First-principles data

When CeAgSi2 in Cmcm is calculated with DFT-PBE, the total magnetic moment per atom is 0.12 μ_B/atom.
When Ni2HfSc in Fm-3m, no. 225 is calculated with DFT-r2SCAN, the rigidity modulus is 51 GPa and the Young's modulus of elasticity is 135 GPa.
We ran r2SCAN, for the best-conducting or the mean polarisation on ReMoO6 in Fm-3m, no. 225 and found that its first plasmon energy Ep (best-conducting or mean polarisation) is 1.78 eV.
We ran DFT-HSE06 on the (1 1 0) CsCl-type RbI surface in Pm-3m, no. 221 (film 12.3 angstroms in thickness) and found that its surface ionization energy is 5.63 eV. Experimentally, RbI (Fm-3m) has a surface ionisation energy of 7.3 eV (photoemission threshold).
When Ca(OH)2 in Cm is calculated with r2SCAN+D3, the ρ is 2.56 g/cm^3. In the lab, Ca(OH)2 (hexagonal, P-3m1) shows a density of 2.2 g/cm³ (approximate).
We ran DFT-r2SCAN on Ta3HfGdC5 in R3m, no. 160 and found that its largest atomic magnetic moment is 6.91 Bohr magnetons, its μ_0M_s is 0.00 T, its magnitude of the spin polarisation P at the Fermi energy is 0.0 % and its FM stabilisation energy against the most favourable competing order is -1 meV per magnetic atom.
When AuPdTa in Pnma, no. 62 is calculated with a learned potential, quasi-harmonic to first order, on a structure that the potential relaxed and DFT didn't, the MLIP-predicted CLTE at room temperature, averaged over the three axes is 8.7 ×10⁻⁶ K⁻¹, the mean linear thermal expansion coefficient from 300 to 1000 K predicted by a machine-learning potential is 8.9 ×10⁻⁶ K⁻¹, the average Grüneisen parameter at room temperature from a machine-learning potential is 2.30, the thermal pressure coefficient at room temperature from a machine-learning potential is 5.75 MPa/K, the axial thermal expansivity along a at room temperature using a machine-learned force field is 18.0 ×10⁻⁶ K⁻¹ and the linear thermal expansion coefficient along the b axis at room temperature from a machine-learned potential is 0.4 ×10⁻⁶ K⁻¹.
We ran DFT-r2SCAN on ScB in R-3m, no. 166 and found that its ρ is 3.36 g/cm^3, its energy above the lowest-energy combination of other phases is 25 meV/atom, its cohesive energy is 5.76 eV atom⁻¹ and its D(EF) is 0.50 per eV per atom.
We ran DFT-r2SCAN on ZnCdSrF6 in Cmcm, no. 63 and found that its volume per atom is 13.9 Å^3/atom.
When Ti2CuNaO6 in Cmmm, no. 65 is calculated with a learned potential, on a structure that the potential relaxed and DFT didn't, the volume after relaxation with a machine-learning interatomic potential instead of DFT is 10.61 Å^3/atom, the energy of formation ΔEf from a machine-learned interatomic potential at the geometry optimized with that potential rather than DFT is -2.360 eV atom⁻¹ and the ML-potential decomposition energy (negative if stable, structure relaxed by the potential and not by DFT) is 82 meV/atom.
We ran PBE+D3(BJ) on a nanosheet of tolbachite (CuCl2) (1 monolayer) and found that its cleavage energy Ecl is 0.21 J/m².
We ran DFT (LDA) on ε-HfH2 and found that its N(E) within ~0.2 eV of EF is 0.167 states/eV per atom, its average Fermi velocity is 5.031 10⁵ m/s, its intraband plasma frequency ωp (isotropic average) is 4.033 eV, its ħω_p,ab is 3.993 eV, its c-axis unscreened plasma energy is 4.112 eV and its direction-averaged ρλ is 18.80 10⁻¹⁶ Ω m².